Zr2VN3 (space group P-3m1), (10-10) surface, 10.9 Å film by LDA (remark: doubtful) → density of states within about 0.2 eV of the Fermi level 0.470 states/eV per atom